formula; space group; system; theory; remark; result
YMnFeGe2; I-4m2; +1.5% biaxial strain in the (001) plane, other dimensions held; PBEsol; -; "N(E) within ~0.2 eV of EF 0.471 states/eV per atom; spin polarization P close to the Fermi level -10.75 %; largest local magnetic moment (spin contribution) 2.422 μB; magnetocrystalline anisotropy per atom (positive favours an easy axis over an easy plane) 0.088 meV atom⁻¹; Ku 0.864 MJ/m³; M_orb for the most magnetic atomic species 0.024 μB"
Ta₂Nb₃Ti₂; R-3m, No. 166; -; r²SCAN+SOC; -; N(E) within ~0.2 eV of EF 1.622 states/eV per atom
cubic Laves phase LaAl₂; Fd-3m, No. 227; -; AM05; -; N(E) within ~0.2 eV of EF 0.638 states/eV per atom
SrPd₂SiAs; I4mm, No. 107; -; r²SCAN+rVV10; -; N(E) within ~0.2 eV of EF 0.432 states/eV per atom
GeSi5C2; Pmm2; +2.4% uniaxial strain along [100]; r2SCAN; -; "N(E) within ~0.2 eV of EF 0.034 states/eV per atom; energy difference ΔE with respect to the unstrained lattice 6.002 meV atom⁻¹; applied uniaxial stress (σ > 0 for tension) 5.276 GPa"
rock salt SnP; Fm-3m, No. 225; -; MS-B86bl; -; "N(E) within ~0.2 eV of EF 0.317 states/eV per atom; Fermi velocity averaged over the Fermi surface 14.02 10⁵ m/s"
BaRhIrSn₂; P4/nmm, No. 129; -; r²SCAN+SOC; -; N(E) within ~0.2 eV of EF 0.670 states/eV per atom
AuSb; Cmcm; -; BEEF-vdW; -; "N(E) within ~0.2 eV of EF 0.432 states/eV per atom; Fermi velocity averaged over the Fermi surface 7.316 10⁵ m/s"
ZrPt₈; I4/mmm, No. 139; at the lattice parameters of WPt₈; r2SCAN; -; N(E) within ~0.2 eV of EF 0.847 states/eV per atom
Ti; P6/mmm; +0.5% uniaxial strain along [0001]; HSE06; doubtful: the average over energy may be far from the value at the Fermi level itself, and can even change the other way; N(E) within ~0.2 eV of EF 0.476 states/eV per atom
TaW₃; -; (010) thin film, thickness ≈ 9 Å, indexed as {110} in the underlying cubic cell, Ti substituted for the outermost Ta; PBEsol; -; N(E) within ~0.2 eV of EF 0.806 states/eV per atom
CaAg; Cmcm, No. 63; -; r²SCAN-L; -; "N(E) within ~0.2 eV of EF 0.589 states/eV per atom; Fermi velocity averaged over the Fermi surface 5.636 10⁵ m/s"